1. Cs2ThBrCl5 (#107): r2SCAN+rVV10 magnitude of the Th quadrupole coupling constant 438 MHz, highest NQR transition frequency for Th 131 MHz, Br-site Vzz 2.08 ×10²¹ V/m², (Vxx − Vyy)/Vzz at the Br site 0.00, magnitude of the Br quadrupole coupling constant 15.5 MHz, highest NQR transition frequency for Br 7.76 MHz
2. C22H30MgO10 (#2): r2SCAN + spin-orbit coupling energy separation of the spin-split valence bands 0.00 meV, linear-in-k valence-band spin-splitting parameter 0.00 eV Å, conduction-band spin splitting 0.00 meV, SOC-induced spin-splitting parameter α (conduction band) 0.00 eV Å
3. SmVO4 (I41/amd), holes: r2SCAN + spin-orbit coupling Seebeck coefficient (1e+18 cm⁻³ doping, 900 K) 886 μV K⁻¹, Seebeck coefficient (1e+19 cm⁻³ doping, 900 K) 688 μV K⁻¹, Seebeck coefficient (1e+20 cm⁻³ doping, 900 K) 490 μV K⁻¹, Seebeck coefficient (1e+21 cm⁻³ doping, 900 K) 292 μV K⁻¹
4. BiGa2Al(BO3)4 (#5): r2SCAN Bi-site Vzz -13.3 ×10²¹ V/m², (Vxx − Vyy)/Vzz at the Bi site 0.25, magnitude of the Bi quadrupole coupling constant 135 MHz, highest NQR transition frequency for Bi 22.5 MHz, Ga-site Vzz -1.40 ×10²¹ V/m², (Vxx − Vyy)/Vzz at the Ga site 0.66
5. platinum disulphide (PtS2) (#166), conduction electrons: HSE06 + spin-orbit coupling peak τ-scaled power factor σS²/τ at 300 K under the constraint abs(S) ≥ 100 μV K⁻¹ 20 ×10¹⁰ W/(m K² s)
6. Ba(ClO3)2·H2O (C2/c), H vacancy, in equilibrium with the phases into which the crystal would decompose: r2SCAN with HSE06 band edges formation energy in the +1 charge state with the Fermi level at the valence band maximum 0.21 eV, formation energy in the 0 charge state with the Fermi level at the valence band maximum 1.56 eV, formation energy in the -1 charge state with the Fermi level at the valence band maximum 4.58 eV
7. Hg2SnSiAs4 (Fmm2): BEEF-vdW calculated VBM–CBM gap 0.00 eV
8. thallium bismuth protactinium sulfide (Tl3Bi3PaS8) (#166): HSE06 calculated VBM–CBM gap 0.85 eV
9. NdCuW2O8 (P-1): r2SCAN + spin-orbit coupling (remark: The undoped crystal's own electrons and holes change the coefficient by 10 μV/K or more up to 10¹⁸ per cm³ at 900 K, and the second set's often at heavier doping and lower temperature too. Those values hang on the gap, and on giving electrons and holes the same relaxation time. r2SCAN usually makes a gap too narrow. In the DFT code and without spin-orbit coupling, HSE06 gives these bands a gap of 2.52 eV) σ/τ (undoped, best-conducting axis, 900 K) 0.0024 ×10¹⁸ per Ω m s, second-largest principal value of intrinsic σ/τ at 900 K 0.0016 ×10¹⁸ per Ω m s, undoped σ/τ along the least conducting axis at 900 K 0.00087 ×10¹⁸ per Ω m s
10. nickel uranium selenide (NiUSe3) (#62): r2SCAN magnetisation μ0M 0.22 T, spin polarisation P(EF) 69 %
11. Ca2GeS3 (#164): r2SCAN+rVV10 net magnetic moment μ 0.00 μ_B/atom
12. glassy B74N26 (mass density 3.061 g cm⁻³): r2SCAN+rVV10 (remark: a learned potential made the glass) E-modulus 591.494 GPa, mean coordination number 4.833, average distance between bonded atoms 1.662 Å, energy of formation -0.284 eV per atom, p 16.989 GPa